Computed values

crystal  space group  theory  result
orthorhombic YPdZn2  Cmcm  r2SCAN meta-GGA  bare conduction-electron plasma energy E_p 4.57 eV; smallest principal value of unscreened ħω_p 3.53 eV; lowest plasmon energy ħω_pl 4.79 eV; photon-energy span of the clear window above the plasmon 0.00 eV; localised surface plasmon Q factor (−ε_1/ε_2) for 633 nm light 0.66; solar energy absorption of an opaque layer 34 %
trigonal Fe2Ni  P-3m1  r2SCAN meta-GGA  bare conduction-electron plasma energy E_p 7.09 eV; smallest principal value of unscreened ħω_p 6.98 eV; lowest plasmon energy ħω_pl 6.99 eV; localised surface plasmon Q factor (−ε_1/ε_2) for 633 nm light 0.17; solar energy absorption of an opaque layer 34 %; visible light transmission (VLT) through a 10 nm film 21 %
orthorhombic CaGaGe  Pnma  r2SCAN meta-GGA  bare conduction-electron plasma energy E_p 3.66 eV; smallest principal value of unscreened ħω_p 2.41 eV; lowest plasmon energy ħω_pl 13.80 eV; solar energy absorption of an opaque layer 46 %; visible light transmission (VLT) through a 10 nm film 22 %; bandwidth of hyperbolic dispersion 0.00 eV
tetragonal SrAg6Ga2  P4/mmm  r2SCAN meta-GGA  bare conduction-electron plasma energy E_p 5.60 eV; smallest principal value of unscreened ħω_p 4.95 eV; lowest plasmon energy ħω_pl 7.88 eV; localised surface plasmon Q factor (−ε_1/ε_2) for 633 nm light 1.4; solar energy absorption of an opaque layer 23 %; visible light transmission (VLT) through a 10 nm film 35 %
cubic V6MnSi  Pm-3  r2SCAN meta-GGA  bare conduction-electron plasma energy E_p 2.95 eV; lowest plasmon energy ħω_pl 21.37 eV; localised surface plasmon Q factor (−ε_1/ε_2) for 633 nm light 0.22; solar energy absorption of an opaque layer 34 %; visible light transmission (VLT) through a 10 nm film 15 %; mean ε2 over 800–2500 nm (interband only, no Drude term) 73
monoclinic LaZn11Al  C2/m  r2SCAN meta-GGA  bare conduction-electron plasma energy E_p 5.53 eV; smallest principal value of unscreened ħω_p 4.92 eV; lowest plasmon energy ħω_pl 12.43 eV; localised surface plasmon Q factor (−ε_1/ε_2) for 633 nm light 0.33; solar energy absorption of an opaque layer 30 %; visible light transmission (VLT) through a 10 nm film 9 %
rhombohedral LaIrZn2  R3m  r2SCAN meta-GGA  bare conduction-electron plasma energy E_p 4.31 eV; smallest principal value of unscreened ħω_p 3.43 eV; lowest plasmon energy ħω_pl 12.49 eV; localised surface plasmon Q factor (−ε_1/ε_2) for 633 nm light 0.43; solar energy absorption of an opaque layer 39 %; visible light transmission (VLT) through a 10 nm film 29 %
orthorhombic AuSn4Sb  Cmcm  r2SCAN meta-GGA  bare conduction-electron plasma energy E_p 6.19 eV; smallest principal value of unscreened ħω_p 4.51 eV; lowest plasmon energy ħω_pl 14.02 eV; localised surface plasmon Q factor (−ε_1/ε_2) for 633 nm light 1.2; solar energy absorption of an opaque layer 20 %; visible light transmission (VLT) through a 10 nm film 15 %
orthorhombic La7Zn3N2  Cmmm  r2SCAN meta-GGA  bare conduction-electron plasma energy E_p 3.03 eV; smallest principal value of unscreened ħω_p 2.56 eV; lowest plasmon energy ħω_pl 11.48 eV; localised surface plasmon Q factor (−ε_1/ε_2) for 633 nm light 0.38; solar energy absorption of an opaque layer 40 %; visible light transmission (VLT) through a 10 nm film 29 %
tetragonal Fe3Co5  I4mm  r2SCAN meta-GGA  bare conduction-electron plasma energy E_p 6.99 eV; smallest principal value of unscreened ħω_p 6.81 eV; lowest plasmon energy ħω_pl 6.88 eV; localised surface plasmon Q factor (−ε_1/ε_2) for 633 nm light 0.20; solar energy absorption of an opaque layer 34 %; visible light transmission (VLT) through a 10 nm film 26 %
cubic Mg3Ni2In  Fd-3m  r2SCAN meta-GGA  bare conduction-electron plasma energy E_p 4.12 eV; lowest plasmon energy ħω_pl 12.43 eV; localised surface plasmon Q factor (−ε_1/ε_2) for 633 nm light 0.53; solar energy absorption of an opaque layer 33 %; visible light transmission (VLT) through a 10 nm film 22 %; mean ε2 over 800–2500 nm (interband only, no Drude term) 33
rhombohedral Ba2LaRh  R3m  r2SCAN meta-GGA  bare conduction-electron plasma energy E_p 1.85 eV; smallest principal value of unscreened ħω_p 1.77 eV; lowest plasmon energy ħω_pl 8.60 eV; solar energy absorption of an opaque layer 50 %; visible light transmission (VLT) through a 10 nm film 38 %; bandwidth of hyperbolic dispersion 0.00 eV